We ran GFN1-xTB (tight binding) on Ga3AlSbP3 (space group Pm) and found that its unit cell volume is 187.0 Å³ and its number of atoms in the cell is 8. When HfTiZr2O8 (space group C222) is calculated with MACE-MPA-0 (machine-learned potential), the unit-cell volume is 336.4 Å³ and the number of formula units Z is 2.